* MoTi₂Mg [P4/mmm]: HISS conventional cell volume (Z = 1) 70.93 Å³
* Gd2Fe2SiC [Immm]: r2SCAN unit cell volume (12 atoms) 211.7 Å³, volume per atom 17.64 Å³
* MgCaGe₂O₆ [R3̄]: PET-OMAD-S (machine-learned potential) unit-cell volume (hexagonal axes) 367.7 Å³, number of atoms in the cell 30, volume per atom 12.26 Å³
* La₃MgS [Pmmm]: HISS unit cell volume (Z = 1) 169.2 Å³
* AlRhRuTi [F4̄3m]: PET-OMAD-S (machine-learned potential) unit cell volume (Z = 4) 217.9 Å³
* chalcopyrite ZnSiAs₂: PBEsol unit cell volume 342.1 Å³, number of formula units Z 4
* TaWTe4 [P-6m2]: rev-vdW-DF2 unit cell volume (Z = 1) 157.1 Å³
* BiLaO₂Te [Cmcm]: r2SCAN conventional cell volume (Z = 4) 427.2 Å³
* CdZnSe2 [R3m]: r2SCAN conventional cell volume (hexagonal axes, 12 atoms) 308.7 Å³
* VNb₂TaO₁₀ [P4mm]: SevenNet-l3i5 (machine-learned potential) unit cell volume 260.8 Å³, number of atoms in the cell 14
* ZrHfSi₂O₈ [I4̄m2]: LDA unit cell volume 253.8 Å³, number of formula units Z 2, volume per atom 10.58 Å³
* Sc2IrNi3 [R-3m]: HSE06 cell volume (hexagonal axes) 255.3 Å³, number of atoms in the cell 18, volume per atom 14.19 Å³
* TaTiBa₂O₆ [P4/mmm]: MACE-MPA-0 (machine-learned potential) volume of the conventional unit cell (Z = 1) 138.2 Å³
* Sc₅SiTe₄ [I4/m]: r2SCAN+rVV10 cell volume 489.2 Å³, number of atoms in the cell 20, volume per atom 24.46 Å³
* Hf5CuSn3 [P63/mcm]: r2SCAN unit cell volume 365.6 Å³, number of formula units Z 2
* NiYSi [P4/nmm]: r2SCAN unit-cell volume (Z = 2) 106.1 Å³, volume per atom 17.69 Å³